| crystal | space group | functional | result |
|---|---|---|---|
| ScTl | P4/mmm | r2SCAN meta-GGA | Sc spin moment magnitude (with SOC) 0.42 μB |
| Nb3ICl7 | P3m1 | r2SCAN+rVV10 | Nb spin moment magnitude (with SOC) 0.17 μB |
| NbTiI6 | C2/m | r2SCAN+U+rVV10 | Nb spin moment magnitude (with SOC) 1.27 μB; total spin magnetization with SOC 1.99 μB per formula unit |
| KLaPuCl$_{6}$ | P$\bar{3}$1c | r2SCAN+U | Pu spin moment magnitude (with SOC) 5.25 μB; total spin magnetization with SOC 5.86 μB per formula unit |
| Na$_{2}$CuHgF$_{6}$ | P2$_{1}$/c | r2SCAN meta-GGA | Cu spin moment magnitude (with SOC) 0.76 μB; total spin magnetization with SOC 1.00 μB per formula unit |
| Na3LiNp3Se8 | R-3m | r2SCAN+rVV10 | Np spin moment magnitude (with SOC) 2.87 μB |
| CePaN2 | R-3m | r2SCAN meta-GGA | Ce spin moment magnitude (with SOC) 0.58 μB |
| Sc2Zr3Sb3 | P63/mcm | r2SCAN meta-GGA | Sc spin moment magnitude (with SOC) 0.34 μB |